Computed values

r2SCAN gives Sc₄As₂PS (P2/m) a (1/ρ)(dρ/dT) at 300 K of 0.40 % per K, an electrical resistivity at 77 K of 1.4 μΩ cm, a 8 nm wire resistivity at 300 K along the best of three axes of 44 μΩ cm, a current-weighted MFP at 300 K of 14 nm, a τ_Drude (300 K) of 20 fs and a κ_el at 300 K from the Wiedemann–Franz relation of 47 W/(m K).
PBEsol+SOC predicts that SnRhTh (P6̄2m) has a (1/ρ)(dρ/dT) at 300 K of 0.34 % per K, an electrical resistivity at 77 K of 9.4 μΩ cm, a 8 nm wire resistivity at 300 K along the best of three axes of 47 μΩ cm, a current-weighted MFP at 300 K of 12 nm, a τ_Drude (300 K) of 25 fs and a κ_el at 300 K from the Wiedemann–Franz relation of 16 W/(m K).
PBEsol+SOC gives LaHf2Ir2 (I4/mmm) a (1/ρ)(dρ/dT) at 300 K of 0.35 % per K, an electrical resistivity at 77 K of 10 μΩ cm, a 8 nm wire resistivity at 300 K along the best of three axes of 57 μΩ cm, a current-weighted MFP at 300 K of 3.3 nm, a τ_Drude (300 K) of 8.3 fs and a κ_el at 300 K from the Wiedemann–Franz relation of 15 W/(m K).
r2SCAN predicts that Al₂AgPtLa (P4/nmm) has a (1/ρ)(dρ/dT) at 300 K of 0.35 % per K, an electrical resistivity at 77 K of 6.8 μΩ cm, a 8 nm wire resistivity at 300 K along the best of three axes of 38 μΩ cm, a current-weighted MFP at 300 K of 4.2 nm, a τ_Drude (300 K) of 7.0 fs and a κ_el at 300 K from the Wiedemann–Franz relation of 21 W/(m K).
r2SCAN gives Mg2Cu (Fddd) a (1/ρ)(dρ/dT) at 300 K of 0.37 % per K, an electrical resistivity at 77 K of 0.91 μΩ cm, a 8 nm wire resistivity at 300 K along the best of three axes of 18 μΩ cm, a current-weighted MFP at 300 K of 23 nm, a τ_Drude (300 K) of 23 fs and a κ_el at 300 K from the Wiedemann–Franz relation of 110 W/(m K).
r2SCAN predicts that A15 CoV₃ has a (1/ρ)(dρ/dT) at 300 K of 0.40 % per K, an electrical resistivity at 77 K of 2.0 μΩ cm, a 8 nm wire resistivity at 300 K along the best of three axes of 36 μΩ cm, a current-weighted MFP at 300 K of 6.3 nm, a τ_Drude (300 K) of 17 fs and a κ_el at 300 K from the Wiedemann–Franz relation of 31 W/(m K).
r2SCAN predicts that Au₂Mg₂Ba (I4/mmm) has a (1/ρ)(dρ/dT) at 300 K of 0.35 % per K, an electrical resistivity at 77 K of 3.0 μΩ cm, a 8 nm wire resistivity at 300 K along the best of three axes of 26 μΩ cm, a current-weighted MFP at 300 K of 12 nm, a τ_Drude (300 K) of 15 fs and a κ_el at 300 K from the Wiedemann–Franz relation of 50 W/(m K).
PBEsol+SOC predicts that LaSbTe (P4/nmm) has a (1/ρ)(dρ/dT) at 300 K of 0.34 % per K, an electrical resistivity at 77 K of 7.6 μΩ cm, a 8 nm wire resistivity at 300 K along the best of three axes of 60 μΩ cm, a current-weighted MFP at 300 K of 8.6 nm, a τ_Drude (300 K) of 7.4 fs and a κ_el at 300 K from the Wiedemann–Franz relation of 20 W/(m K).
PBEsol+SOC predicts that ZnIrRhHf (F4̄3m) has a (1/ρ)(dρ/dT) at 300 K of 0.35 % per K, an electrical resistivity at 77 K of 2.1 μΩ cm, a 8 nm wire resistivity at 300 K along the best of three axes of 82 μΩ cm, a current-weighted MFP at 300 K of 45 nm, a τ_Drude (300 K) of 63 fs and a κ_el at 300 K from the Wiedemann–Franz relation of 62 W/(m K).
r2SCAN gives Ti₃SiO (Cmcm) a (1/ρ)(dρ/dT) at 300 K of 0.43 % per K, an electrical resistivity at 77 K of 2.3 μΩ cm, a 8 nm wire resistivity at 300 K along the best of three axes of 36 μΩ cm, a current-weighted MFP at 300 K of 7.1 nm, a τ_Drude (300 K) of 17 fs and a κ_el at 300 K from the Wiedemann–Franz relation of 24 W/(m K).
r2SCAN gives AgCu₂Pd₃ (P4/mmm) a (1/ρ)(dρ/dT) at 300 K of 0.35 % per K, an electrical resistivity at 77 K of 0.73 μΩ cm, a 8 nm wire resistivity at 300 K along the best of three axes of 17 μΩ cm, a current-weighted MFP at 300 K of 32 nm, a τ_Drude (300 K) of 33 fs and a κ_el at 300 K from the Wiedemann–Franz relation of 190 W/(m K).
PBEsol+SOC gives Cu₄Hf₃Si₂ (P6̄2m) a (1/ρ)(dρ/dT) at 300 K of 0.37 % per K, an electrical resistivity at 77 K of 9.4 μΩ cm, a 8 nm wire resistivity at 300 K along the best of three axes of 85 μΩ cm, a current-weighted MFP at 300 K of 5.3 nm, a τ_Drude (300 K) of 16 fs and a κ_el at 300 K from the Wiedemann–Franz relation of 12 W/(m K).
r2SCAN predicts that Heusler InCu₂Y (Fm3̄m) has a (1/ρ)(dρ/dT) at 300 K of 0.35 % per K, an electrical resistivity at 77 K of 3.4 μΩ cm, a 8 nm wire resistivity at 300 K along the best of three axes of 30 μΩ cm, a current-weighted MFP at 300 K of 9.1 nm, a τ_Drude (300 K) of 11 fs and a κ_el at 300 K from the Wiedemann–Franz relation of 43 W/(m K).
r2SCAN gives Zn₃Ag₂La (P6/mmm) a (1/ρ)(dρ/dT) at 300 K of 0.34 % per K, an electrical resistivity at 77 K of 5.2 μΩ cm, a 8 nm wire resistivity at 300 K along the best of three axes of 35 μΩ cm, a current-weighted MFP at 300 K of 6.0 nm, a τ_Drude (300 K) of 7.6 fs and a κ_el at 300 K from the Wiedemann–Franz relation of 30 W/(m K).
PBEsol+SOC predicts that Sn₂Rh₂La (P4/nmm) has a (1/ρ)(dρ/dT) at 300 K of 0.34 % per K, an electrical resistivity at 77 K of 10 μΩ cm, a 8 nm wire resistivity at 300 K along the best of three axes of 47 μΩ cm, a current-weighted MFP at 300 K of 3.4 nm, a τ_Drude (300 K) of 7.0 fs and a κ_el at 300 K from the Wiedemann–Franz relation of 15 W/(m K).
r2SCAN predicts that RhMg₂Ca (Pnma) has a (1/ρ)(dρ/dT) at 300 K of 0.36 % per K, an electrical resistivity at 77 K of 3.3 μΩ cm, a 8 nm wire resistivity at 300 K along the best of three axes of 31 μΩ cm, a current-weighted MFP at 300 K of 9.9 nm, a τ_Drude (300 K) of 17 fs and a κ_el at 300 K from the Wiedemann–Franz relation of 37 W/(m K).